DFT results

C$_{4}$H$_{12}$CoN$_{2}$O$_{6}$S$_{2}$ (#14); r²SCAN+rVV10; E$_{hull}$: 177 meV/atom; cohesive energy per atom: 4.21 eV per atom; calculated density: 2.17 g/cm^3
SrGe$_{2}$F$_{6}$ (#12); r²SCAN+rVV10; E$_{hull}$: 96 meV/atom; cohesive energy per atom: 4.62 eV per atom; calculated density: 4.00 g/cm^3
K2PuHfO6 (Fm-3m); r2SCAN meta-GGA; E$_{hull}$: 27 meV/atom; cohesive energy per atom: 5.68 eV per atom; calculated density: 6.93 g/cm^3
SbNH$_{3}$F$_{6}$ (#15); r²SCAN+rVV10; E$_{hull}$: 39 meV/atom; cohesive energy per atom: 3.65 eV per atom; calculated density: 3.66 g/cm^3; formation energy with SOC: -1.832 eV per atom
BiAgK$_{2}$ (#63); r²SCAN+rVV10; E$_{hull}$: 0.0 meV/atom; cohesive energy per atom: 2.29 eV per atom; calculated density: 4.72 g/cm^3; formation energy with SOC: -0.386 eV per atom
Cm$_{2}$Ta$_{2}$O$_{7}$Cl$_{2}$ (#12); r2SCAN meta-GGA; E$_{hull}$: 0.0 meV/atom; cohesive energy per atom: 6.74 eV per atom; calculated density: 9.09 g/cm^3; total magnetic moment: 0.00 μB per formula unit; formation energy with SOC: -3.189 eV per atom
Cs2V2O5 (C2/m); r²SCAN+U; E$_{hull}$: 44 meV/atom; calculated density: 4.72 g/cm^3
Cd$_{2}$Na$_{2}$TeO$_{6}$ (#12); r2SCAN meta-GGA; E$_{hull}$: 26 meV/atom; cohesive energy per atom: 3.62 eV per atom; calculated density: 5.46 g/cm^3; formation energy with SOC: -1.466 eV per atom
Rb4TlI5 (Immm); r²SCAN+rVV10; E$_{hull}$: 7 meV/atom; cohesive energy per atom: 2.80 eV per atom; calculated density: 4.15 g/cm^3; formation energy with SOC: -1.477 eV per atom
C$_{10}$H$_{16}$BrN$_{2}$O$_{2}$S$_{4}$Sb (#2); r²SCAN+rVV10; E$_{hull}$: 204 meV/atom; cohesive energy per atom: 4.26 eV per atom; calculated density: 2.09 g/cm^3; formation energy with SOC: -0.193 eV per atom
K3Dy2HoS6 (C2/m); r²SCAN+rVV10 (remark: 4f levels left out); E$_{hull}$: 0.0 meV/atom; calculated density: 4.38 g/cm^3
YN$_{5}$H$_{27}$B$_{3}$ (#173); r²SCAN+rVV10; E$_{hull}$: 35 meV/atom; cohesive energy per atom: 3.43 eV per atom; calculated density: 1.09 g/cm^3
double perovskite NbLuBa$_{2}$O$_{6}$; r2SCAN meta-GGA; E$_{hull}$: 0.0 meV/atom; cohesive energy per atom: 6.60 eV per atom; calculated density: 7.19 g/cm^3
C10H12F6O6 (P21/c); r²SCAN+rVV10; E$_{hull}$: 234 meV/atom; cohesive energy per atom: 4.60 eV per atom; calculated density: 1.86 g/cm^3
Be$_{4}$H$_{7}$Cl (#31); r2SCAN meta-GGA; E$_{hull}$: 29 meV/atom; cohesive energy per atom: 2.99 eV per atom; calculated density: 1.12 g/cm^3
HfW2O8 (P-3m1); r²SCAN+rVV10; E$_{hull}$: 77 meV/atom; cohesive energy per atom: 6.88 eV per atom; calculated density: 6.62 g/cm^3; formation energy with SOC: -2.662 eV per atom
KDyMgBr₆ (#163); r²SCAN+rVV10 (remark: 4f levels left out); E$_{hull}$: 23 meV/atom; calculated density: 3.92 g/cm^3
NiCO$_{3}$ (nickel(II) carbonate) (#62); r²SCAN+U; E$_{hull}$: 56 meV/atom; calculated density: 4.22 g/cm^3; vs measured: NiCO3 (R-3c): density 4.4 g/cm³
MnLuF$_{5}$ (#15); r²SCAN+U; E$_{hull}$: 108 meV/atom; calculated density: 4.95 g/cm^3
CrYbPoO$_{6}$ (#163); r2SCAN meta-GGA; E$_{hull}$: 154 meV/atom; cohesive energy per atom: 4.74 eV per atom; calculated density: 7.74 g/cm^3; formation energy with SOC: -1.922 eV per atom
AuBa$_{6}$O$_{2}$ (#15); r²SCAN+rVV10; E$_{hull}$: 55 meV/atom; cohesive energy per atom: 3.92 eV per atom; calculated density: 4.43 g/cm^3; formation energy with SOC: -1.379 eV per atom
LiCo(PO4)F (P-1); r²SCAN+U; E$_{hull}$: 18 meV/atom; calculated density: 3.50 g/cm^3
NH$_{5}$FeP$_{3}$O$_{10}$ (#15); r²SCAN+U; E$_{hull}$: 0.0 meV/atom; calculated density: 2.45 g/cm^3
C$_{18}$H$_{28}$N$_{4}$O$_{8}$ (#2); r²SCAN+rVV10; E$_{hull}$: 124 meV/atom; cohesive energy per atom: 4.67 eV per atom; calculated density: 1.40 g/cm^3